Computed values

## InCr$_{3}$VTe$_{8}$ [R3m, rhombohedral], neutral Te vacancy ($\mathrm{Vac_{Te}}$) (next to 3 Cr), 26-atom cell, from the pure elements
r²SCAN+rVV10 results
remark: doubtful: it includes the strain energy of another functional's geometry
energy of formation: 1.9 eV

## scheelite HfGeO$_{4}$, Mn atom occupying a Ge lattice site (MnGe), 1 in 4
DFT (r2SCAN) results
calculated max. energy gap near E$_{F}$: 1.744 eV
calculated E$_{LUMO}$ − E$_{HOMO}$: 1.744 eV

## Rb4PbBr6 [R-3c]
r²SCAN+rVV10 results
ab-plane effective electron mass: 3.7 m₀
m$_{e}$*[001]: 2.1 m₀

## Mg$_{2}$HgCdTe$_{4}$ [P3m1, trigonal]
DFT (r2SCAN) results
ΔH$_{f}$: -0.7 eV per atom

## Pd$_{2}$PtSn$_{4}$ [C2/m, monoclinic]
DFT (r2SCAN) results
hyperbolic spectral bandwidth Δ(ħω): 0.00 eV
avg. Im ε$_{inter}$ for λ from 800 to 2500 nm: 44

## Na$_{2}$Rh [Fm-3m, cubic]
r²SCAN+SOC results
magnetic moment per atom: 0.3 Bohr magnetons per atom

## HfPtS2Se2 [Cm]
optB88-vdW results
remark: doubtful: it includes the strain energy of another functional's geometry
ΔH$_{f}$: -0.9 eV per atom

## Ga$_{5}$AlP$_{3}$N$_{3}$ [P3m1, trigonal]
DFT-PBEsol results
average volume per atom: 16 Å3/atom

## LaIrAl3 [I4mm]
DFT (r2SCAN) results
average volume per atom: 20 Å3/atom

## Sc$_{4}$Ag$_{2}$ZnGa [R-3m, rhombohedral], Hf atom occupying a Sc lattice site (HfSc) (next to 4 Ag, 3 Ga and 1 Zn), 1 in 16
DFT (r2SCAN) results
lattice constant a: 4.772 Å
length of lattice vector c: 23.51 Å
doped-site bond distance d$_{avg}$, averaged over the 8 nearest neighbours: 2.923 Å
change in average atomic volume: -0.225 %

## Ca$_{2}$TeO$_{5}$ [C2/c, monoclinic]
DFT (r2SCAN) results
shortest Te–O distance: 1.88 Å
shortest Ca–O distance: 2.28 Å

## SrY$_{2}$Zn$_{6}$ [P6/mmm, hexagonal]
DFT (r2SCAN) results
ΔH$_{f}$: -0.3 eV per atom

## C8H8FNO [Cc]
r²SCAN+rVV10 results
⟨q$_{Bader}$⟩(C): 0.29 e
⟨q$_{Bader}$⟩(H): 0.13 e
⟨q$_{Bader}$⟩(O): -1.28 e
⟨q$_{Bader}$⟩(N): -1.36 e
⟨q$_{Bader}$⟩(F): -0.70 e

## Sn2WO5 [P21/c], holes
r²SCAN + SOC results
S at carrier concentration 1e+18 cm⁻³ and T = 600 K: 746 μV/K
S at carrier concentration 1e+19 cm⁻³ and T = 600 K: 547 μV/K
S at carrier concentration 1e+20 cm⁻³ and T = 600 K: 349 μV/K
S at carrier concentration 1e+21 cm⁻³ and T = 600 K: 154 μV/K

## AlTaO$_{4}$ [F-43m, cubic], on the lattice of AlVO4
LC-ωPBE results
calculated direct band gap: 11.91 eV

## SrAuIn [P-6m2, hexagonal]
DFT (r2SCAN) results
ω$_{p}$: 5.12 eV
root-mean-square Fermi velocity: 7.26 ×10⁵ m/s
ρλ: 14.6 ×10⁻¹⁶ Ω m²
ω$_{p}$,min: 4.99 eV
maximum Drude plasma frequency: 5.19 eV
resistivity–mean free path product along the best axis: 14.4 ×10⁻¹⁶ Ω m²